DFT results

YZrRu (P-62m) / DFT (r2SCAN) / interband ε_2 at 0.5 eV 81 / interband ε_2 at 0.75 eV 36 / interband ε_2 at 1 eV 31 / interband ε_2 at 1.25 eV 26 / interband ε_2 at 1.5 eV 25 / interband ε_2 at 2 eV 25
Ti3PN2 (P63/mmc) / DFT (r2SCAN) / interband ε_2 at 3 eV 6.6 / interband ε_2 at 5 eV 7.4
Au14SnZn (No. 123) / DFT (r2SCAN) / interband ε_2 at 3 eV 8.9 / interband ε_2 at 5 eV 4.7
SrPtAuSb2 (P21/m) / DFT (r2SCAN) / interband ε_2 at 0.5 eV 53 / interband ε_2 at 0.75 eV 45 / interband ε_2 at 1 eV 34 / interband ε_2 at 1.25 eV 21 / interband ε_2 at 1.5 eV 15 / interband ε_2 at 2 eV 12
Co5Mn2V (No. 139) / DFT (r2SCAN) / interband ε_2 at 3 eV 20 / interband ε_2 at 5 eV 6.4
PV3 (No. 82) / DFT (r2SCAN) / interband ε_2 at 3 eV 19 / interband ε_2 at 5 eV 10
LaMg2 (No. 194) / DFT (r2SCAN) / interband ε_2 at 3 eV 6.8 / interband ε_2 at 5 eV 5.6
GdOs2Si2 (I4/mmm) / DFT (r2SCAN) / interband ε_2 at 0.5 eV 33 / interband ε_2 at 0.75 eV 31 / interband ε_2 at 1 eV 21 / interband ε_2 at 1.25 eV 16 / interband ε_2 at 1.5 eV 12 / interband ε_2 at 2 eV 9.3
AsIn8 (No. 139) / DFT (r2SCAN) / interband ε_2 at 3 eV 9.2 / interband ε_2 at 5 eV 1.7
Zr5S8 (R-3m) / DFT (r2SCAN) / interband ε_2 at 0.5 eV 11 / interband ε_2 at 0.75 eV 6.0 / interband ε_2 at 1 eV 17 / interband ε_2 at 1.25 eV 12 / interband ε_2 at 1.5 eV 7.7 / interband ε_2 at 2 eV 2.3
Fe4GaNb (No. 216) / DFT (r2SCAN) / interband ε_2 at 3 eV 19 / interband ε_2 at 5 eV 9.9
Ca2Cu3AgAl4 (P-4m2) / DFT (r2SCAN) / interband ε_2 at 3 eV 4.6 / interband ε_2 at 5 eV 5.2